Simulation summary

When wurtzite indium monoantimonide is calculated with DFT (LDA), the cell volume is 135.1 Å³, the number of atoms in the cell is 4 and the volume per atom is 33.78 Å³.